{"compound": "rutile germanium(IV) oxide", "system": "N–Si complex (NO–SiGe)", "method": "DFT-r2SCAN", "metastable transition level above valence band (+3/+2) [eV]": 0.25, "metastable transition level above valence band (+2/+1) [eV]": -0.35, "metastable transition level above valence band (+1/0) [eV]": -0.66}
{"compound": "zirconium(IV) silicate", "space_group": "I41/amd", "system": "O vacancy (VO)", "method": "PBE0", "metastable transition level above valence band (+2/+1) [eV]": 4.09, "metastable transition level above valence band (+1/0) [eV]": 3.42}
{"compound": "wurtzite GaN", "space_group": "P63mc", "system": "P on N's site next to P on N's site", "method": "DFT-HSE06", "metastable transition level above valence band (+2/+1) [eV]": 0.86, "metastable transition level below conduction band (+2/+1) [eV]": 2.34, "metastable transition level above valence band (+1/0) [eV]": 0.82, "metastable transition level below conduction band (+1/0) [eV]": 2.38}
{"compound": "beta-trisilicon tetranitride", "space_group": "P63/m", "system": "B–O complex (B_Si–O_i)", "method": "DFT-HSE06", "remark": "B_Si–O_i can rearrange into a lower defect", "metastable transition level above valence band (-1/-2) [eV]": 3.87, "metastable transition level below conduction band (-1/-2) [eV]": 1.91}
{"compound": "ordered Hf0.5Zr0.5O2", "space_group": "Pc", "system": "Al–Si complex (AlHf–SiHf), an ordered alloy", "method": "DFT-HSE06", "remark": "some electrons of Al_Hf–Si_Hf(-3) may be the host's own", "metastable transition level above valence band (-2/-3) [eV]": 4.75, "metastable transition level below conduction band (-2/-3) [eV]": 0.83}
{"compound": "4H-carborundum", "system": "Sc–Si complex (ScSi–SiC)", "method": "DFT-r2SCAN", "metastable transition level above valence band (+3/+2) [eV]": 0.56, "metastable transition level above valence band (+2/+1) [eV]": 0.45}
{"compound": "m-zirconium(IV) oxide", "system": "Ca–Ti complex (CaZr–TiZr)", "method": "DFT-r2SCAN", "remark": "the host may rearrange around Ca_Zr–Ti_Zr(0)", "metastable transition level above valence band (0/-1) [eV]": 0.78}
{"compound": "m-hafnium(IV) oxide", "system": "S–Si complex (SO–SiHf)", "method": "DFT-HSE06", "remark": "a level of S_O–Si_Hf may be missing", "metastable transition level above valence band (+1/0) [eV]": 1.37, "metastable transition level below conduction band (+1/0) [eV]": 4.32, "metastable transition level above valence band (0/-1) [eV]": 5.44, "metastable transition level below conduction band (0/-1) [eV]": 0.25}
{"compound": "hexagonal lanthanum sesquioxide", "space_group": "P-3m1", "system": "vacancy–H complex (V_La–H_i)", "method": "DFT-r2SCAN", "remark": "the host may rearrange around v_La–H_i(0)", "metastable transition level above valence band (0/-1) [eV]": 1.02}
{"compound": "Si2N2O", "space_group": "Cmc21", "system": "Al on Si's site next to C on N's site", "method": "DFT-HSE06", "remark": "the host may rearrange around Al_Si–C_N(+2)", "metastable transition level above valence band (+2/+1) [eV]": 1.25, "metastable transition level below conduction band (+2/+1) [eV]": 5.35}
{"compound": "tetragonal rutile tin(IV) oxide", "system": "N–Zn complex (NO–ZnSn)", "method": "DFT-r2SCAN", "metastable transition level above valence band (+2/+1) [eV]": 1.54, "metastable transition level above valence band (+1/0) [eV]": 0.95, "metastable transition level above valence band (0/-1) [eV]": 1.15, "metastable transition level above valence band (-1/-2) [eV]": 1.34}